{"compound": "Tl₂HgGeSe₄", "space_group": "I4̄2m", "method": "r2SCAN+rVV10", "6s orbital population per Tl atom (occupied states)": 1.9, "occupied Tl 6s band center relative to the valence band maximum [eV]": -4.66, "6p orbital population per Tl atom (occupied states)": 1.1, "5d orbital population per Hg atom (occupied states)": 10, "occupied Hg 5d band center relative to the valence band maximum [eV]": -6.81, "4s orbital population per Ge atom (occupied states)": 1.3}
{"compound": "SrPd₂P₂", "space_group": "P4/mmm", "method": "DFT-r2SCAN", "intraband plasma frequency [eV]": 4.42, "√⟨v_F²⟩ [×10⁵ m/s]": 6.13, "ρ0λ product [×10⁻¹⁶ Ω m²]": 17.8, "plasma frequency along the direction where it is lowest [eV]": 4.33, "ωp,max [eV]": 4.60, "ρλ product along the best axis [×10⁻¹⁶ Ω m²]": 15.8}